Simulation summary

r2SCAN predicts that Rh3PdB2 [Pm] has an average Bader charge of Rh of -0.11 e, an average Bader charge of Pd of -0.06 e and an average Bader charge of B of 0.20 e. r2SCAN+rVV10 predicts that La3ZnGaSe7 [P6_3] has an average Bader charge of La of 1.87 e, an average Bader charge of Zn of 0.64 e, an average Bader charge of Ga of 1.07 e and an average Bader charge of Se of -1.05 e. r2SCAN predicts that erbium monosilicide [Cmcm] has an average Bader charge of Er of 1.42 e and an average Bader charge of Si of -1.42 e. r2SCAN+rVV10 gives Rb2Au2PaTe4 [C2/m] an average Bader charge of Rb of 0.80 e, an average Bader charge of Au of -0.50 e, an average Bader charge of Pa of 1.91 e and an average Bader charge of Te of -0.63 e.